Simulation summary

With r²SCAN+rVV10, we obtain for KTl2Sn2Br7 in Imm2 a computed band gap of 1.92 eV.

With r²SCAN+rVV10, we obtain for a neutral Fe-on-Ta antisite (8-fold site) in Ta3W2Fe in P4/mmm (24-atom cell) a density of states within about 0.4 eV of the Fermi level of 0.662 states/eV per atom, a spin polarisation near the Fermi level of 28.93 %, a net spin moment of the cell of 4.737 μB and a largest spin moment on one atom of 2.394 μB.